At the revTPSS level, SrZn2Sb2 (No. 164) (remark: doubtful) shows a mean density of states in a window of roughly ±0.2 eV centred on E_F of 0.034 states/eV per atom.